Calculated properties

[HSE06] SrIn₂Bi, (100)-oriented film, thickness ≈ 10 Å, indices referred to the ordered cell (remark: doubtful): work function φ = 3.43 eV
[r2SCAN+rVV10 with HSE06 band edges] InSe (0001) (R3m) contacted by IrGe (101) (Pnma) (remark: this method failed a lab check: a barrier's change between two metals on one substrate): φBn = 0.04 eV, φBp = 1.08 eV
[r2SCAN] NbTaC₂ in R3̄m, #166: room-temperature resistivity = 24.1 micro-ohm cm
[r2SCAN] Au₂Al₂Se₃S in C2, #5: hydrostatic pressure coefficient of the energy gap = -53.8 meV/GPa, calculated change in band gap per unit volumetric strain = 1.72 eV, calculated logarithmic volume derivative of the minimum direct bandgap = 3.34 eV, bulk modulus = 32.0 GPa
[r2SCAN] η-carbide-type Ti₃Zn₃O: temperature coefficient of resistivity at 300 K = 0.39 % per K, electrical resistivity at 77 K = 14 micro-ohm cm, 8 nm wire resistivity at 300 K along the best of three axes = 150 micro-ohm cm, 300 K current-weighted mean free path of conduction electrons = 1.9 nm, Drude relaxation time at 300 K = 8.9 fs, electronic thermal conductivity from the Wiedemann–Franz law at 300 K = 6.1 W m-1 K-1
[r2SCAN+rVV10] KMnP2Se7 in P1: occupation n_3p per K atom = 6.0, centre of gravity of the occupied K 3p states with respect to the Fermi energy = -14.11 eV, occupation n_3d per Mn atom = 5.3, centre of gravity of the occupied Mn 3d states with respect to the Fermi energy = -3.40 eV, occupation n_3p per P atom = 3.0, occupation n_4p per Se atom = 4.5
[isotropic Eliashberg theory in PBEsol] ZrB₁₂ in Fm3̄m, #225: isotropic Migdal–Eliashberg critical temperature = 3.0 K [lab value: superconducting temperature 5.82 K]
[r2SCAN with HSE06 band edges] ZnPdF6 in R-3, interstitial H, in the growth that favours it most: energy of formation for net charge +1 with the electron chemical potential at the VBM = -1.49 eV, energy of formation for net charge 0 with the electron chemical potential at the VBM = 1.13 eV, energy of formation for net charge -1 with the electron chemical potential at the VBM = 4.26 eV